Computed values

AuNiSn (#189), (112̄0) biaxial strain, ε = +1.6% / PET-OMAD-S (machine-learned potential) / energy relative to the unstrained cell 2.309 meV/atom / mean in-plane stress, positive in tension 1.399 GPa
Ca₄Po₃Te (#221), +3.6% equibiaxial strain in (001), other strain components zero / PET-MAD-S 1.6 (machine-learned potential) / energy relative to the unstrained cell 24.20 meV/atom / mean in-plane stress, positive in tension 2.855 GPa
Al₄As₃Ga₂N₃ (#8), +1.6% [100] uniaxial strain, lateral dimensions fixed / PET-MAD-S 1.6 (machine-learned potential) (remark: doubtful: this method may have relaxed the cell to another structure than the given one) / energy relative to the unstrained cell -0.305 meV/atom / uniaxial stress, positive in tension -1.937 GPa
CdIn₄P₄Se (#160), +3.6% [11̄00]/[112̄0] shear strain / SevenNet-0 (machine-learned potential) / energy relative to the unstrained cell 2.898 meV/atom / shear stress 0.918 GPa
Mn₄Nb₅Ru (#123), (001) biaxial strain, ε = +3% / r²SCAN (remark: doubtful) / energy relative to the unstrained cell 36.82 meV/atom
BBaF₅ (#31), (001) biaxial strain, ε = +1% / PET-OMat-S+D3(BJ) (machine-learned potential) / energy relative to the unstrained cell 0.721 meV/atom / mean in-plane stress, positive in tension 0.811 GPa
AlCu₂ScSe₄ (#121), (001) biaxial strain, ε = +0.5% / r2SCAN+D3(BJ)+SOC / energy relative to the unstrained cell 0.250 meV/atom / mean in-plane stress, positive in tension 0.355 GPa
Ru₂V (#71), (100) biaxial strain, ε = +1.6% / MACE-MPA-0 (machine-learned potential) / energy relative to the unstrained cell 10.02 meV/atom / mean in-plane stress, positive in tension 7.032 GPa
NaCl-type MgSe, +3.6% uniaxial deformation along [001] / r2SCAN+D3(BJ) / energy relative to the unstrained cell 8.356 meV/atom / uniaxial stress, positive in tension 3.497 GPa
CoHfIrSc (#216), (110) biaxial strain, ε = -1% / MACE-MPA-0 (machine-learned potential) / energy relative to the unstrained cell 2.585 meV/atom / mean in-plane stress, positive in tension -2.566 GPa
ferroelectric LiO₃Ta (#161), +3% [0001] uniaxial strain, lateral dimensions fixed / MS1 / energy relative to the unstrained cell 7.233 meV/atom / uniaxial stress, positive in tension 7.732 GPa
CaFe₂Si₂ (#139), -1% uniaxial deformation along [100] / HSE12 (remark: doubtful) / energy relative to the unstrained cell 0.689 meV/atom / uniaxial stress, positive in tension -1.291 GPa
CCdN₂ (#166), (0001) biaxial strain, ε = -0.8% / GGA-PBEsol / energy relative to the unstrained cell 0.789 meV/atom / mean in-plane stress, positive in tension -1.069 GPa
Al₄NiPt₂Rh (#44), -0.8% uniaxial deformation along [010] / MACE-MPA-0 (machine-learned potential) (remark: doubtful: it relaxed to a cell whose proportions differ from the given one's by over 8%) / energy relative to the unstrained cell 0.236 meV/atom / uniaxial stress, positive in tension -0.733 GPa
BaCuMg (#129), (001) biaxial strain, ε = -1% / r²SCAN (remark: doubtful) / energy relative to the unstrained cell 0.588 meV/atom
Bi₂Cu₂O₂SSe (#99), +1.2% uniaxial deformation along [001] / r2SCAN+D4 / energy relative to the unstrained cell 0.480 meV/atom / uniaxial stress, positive in tension 0.896 GPa